DFT results

hcp Ti / PBEsol+DMFT / electronic heat capacity coefficient γ 2.591 mJ/(mol K²); vs measured: Sommerfeld coefficient 3.3 mJ/(mol K²) (normal state)
Al3Ba5Ga2Pb (P-6m2, no. 187) / r2SCAN / energy above hull 0.0 meV/atom / cohesive energy 3.21 eV/atom / states at Fermi level 0.24 per eV per atom / unenhanced Sommerfeld coefficient 6.4 mJ/(mol K²) / density 5.29 g/cm³ / formation energy with spin-orbit coupling -0.539 eV/atom
AgAu6Zn2 (P-62m, no. 189) / r2SCAN / energy above hull 42 meV/atom / cohesive energy 3.03 eV/atom / states at Fermi level 0.25 per eV per atom / unenhanced Sommerfeld coefficient 5.31 mJ/(mol K²) / density 15.65 g/cm³ / formation energy with spin-orbit coupling -0.106 eV/atom
CuIrRh2Y4 (P4/mmm, no. 123) / r2SCAN / energy above hull 41 meV/atom / cohesive energy 5.51 eV/atom / states at Fermi level 0.52 per eV per atom / unenhanced Sommerfeld coefficient 9.84 mJ/(mol K²) / density 8.42 g/cm³ / formation energy with spin-orbit coupling -0.707 eV/atom
CoMn2O9Sr4 (P1, no. 1) / r2SCAN+U / vibrational entropy (50 K) 26 J/(mol K) / vibrational entropy (100 K) 96 J/(mol K) / vibrational entropy (200 K) 238 J/(mol K) / vibrational entropy (298 K) 355 J/(mol K) / vibrational entropy (600 K) 602 J/(mol K) / vibrational entropy (1000 K) 797 J/(mol K)
HgTi, (101)-oriented film, thickness t ≈ 14 Å / PBEsol+DMFT / electronic heat capacity coefficient γ 12.186 mJ/(mol K²)
CCaRu (P4/nmm, no. 129) / PBEsol+DMFT / electronic heat capacity coefficient γ 3.138 mJ/(mol K²)
W2RuIr (C2/m) / PBEsol+DMFT / electronic heat capacity coefficient γ 7.696 mJ/(mol K²)
ZrNbGeS6 (P3m1) / PBEsol+DMFT / electronic heat capacity coefficient γ 7.227 mJ/(mol K²)
Ag3Au12Sb (P4/mmm, no. 123) / r2SCAN / energy above hull 40 meV/atom / cohesive energy 3.27 eV/atom / states at Fermi level 0.26 per eV per atom / unenhanced Sommerfeld coefficient 9.9 mJ/(mol K²) / density 16.24 g/cm³ / formation energy with spin-orbit coupling -0.005 eV/atom
CoInLa2Sn (P4/mmm, no. 123) / r2SCAN / energy above hull 160 meV/atom / cohesive energy 4.15 eV/atom / states at Fermi level 0.58 per eV per atom / unenhanced Sommerfeld coefficient 6.90 mJ/(mol K²) / density 7.02 g/cm³ / formation energy with spin-orbit coupling -0.504 eV/atom
Co3Ga3V2 (Immm, no. 71) / r2SCAN / energy above hull 103 meV/atom / cohesive energy 4.21 eV/atom / states at Fermi level 0.39 per eV per atom / unenhanced Sommerfeld coefficient 7.44 mJ/(mol K²) / density 8.36 g/cm³
Cl6CuIr (C2/m, no. 12) / PBEsol+DMFT / electronic heat capacity coefficient γ 23.680 mJ/(mol K²)
RbSe2Ti (C2/c, no. 15) / PBEsol+DMFT / electronic heat capacity coefficient γ 24.340 mJ/(mol K²)
NbO4Ti (Cmmm, no. 65) / PBEsol+DMFT / electronic heat capacity coefficient γ 8.988 mJ/(mol K²)
HfPd4Pt4 (I4/mmm, no. 139) / r2SCAN / energy above hull 8 meV/atom / cohesive energy 5.57 eV/atom / states at Fermi level 1.11 per eV per atom / unenhanced Sommerfeld coefficient 23.49 mJ/(mol K²) / density 16.47 g/cm³ / formation energy with spin-orbit coupling -0.506 eV/atom
Ag2Au4Sr (I4/mmm, no. 139) / r2SCAN / energy above hull 4 meV/atom / cohesive energy 3.42 eV/atom / states at Fermi level 0.33 per eV per atom / unenhanced Sommerfeld coefficient 5.46 mJ/(mol K²) / density 12.74 g/cm³ / formation energy with spin-orbit coupling -0.381 eV/atom
Li6MgSn2 (Pnnm, no. 58) / r2SCAN / energy above hull 38 meV/atom / cohesive energy 2.34 eV/atom / states at Fermi level 0.11 per eV per atom / unenhanced Sommerfeld coefficient 2.43 mJ/(mol K²) / density 3.13 g/cm³ / formation energy with spin-orbit coupling -0.374 eV/atom
PbPd5Sb (P4/mmm, no. 123) / r2SCAN / energy above hull 22 meV/atom / cohesive energy 4.06 eV/atom / states at Fermi level 0.39 per eV per atom / unenhanced Sommerfeld coefficient 6.44 mJ/(mol K²) / density 11.44 g/cm³ / formation energy with spin-orbit coupling -0.344 eV/atom
amorphous Al77Ti23 oxide / r2SCAN+rVV10 (remark: a learned potential made the glass) / vibrational entropy at 300 K 1.67 k_B per atom / zero-point energy 87.1 meV/atom
Pd3Cu4Au4 (Immm) / r2SCAN / energy above hull 38 meV/atom / cohesive energy 3.87 eV/atom / states at Fermi level 0.32 per eV per atom / unenhanced Sommerfeld coefficient 8.2 mJ/(mol K²) / density 13.98 g/cm³ / formation energy with spin-orbit coupling -0.102 eV/atom
InS5Sn4 (I4/m, no. 87) / r2SCAN / energy above hull 128 meV/atom / cohesive energy 3.43 eV/atom / states at Fermi level 0.17 per eV per atom / unenhanced Sommerfeld coefficient 3.9 mJ/(mol K²) / density 5.15 g/cm³ / formation energy with spin-orbit coupling -0.398 eV/atom
ordered VWS3.5Te0.5 (P3m1, no. 156), fixed Nb2W2S7Te cell / PBEsol+DMFT / electronic heat capacity coefficient γ 18.966 mJ/(mol K²)
Cs4PtH6 (Im-3m) / r2SCAN+rVV10 / energy above hull 73 meV/atom / cohesive energy 2.46 eV/atom / states at Fermi level 0.40 per eV per atom / unenhanced Sommerfeld coefficient 10.3 mJ/(mol K²) / density 3.54 g/cm³ / formation energy with spin-orbit coupling -0.348 eV/atom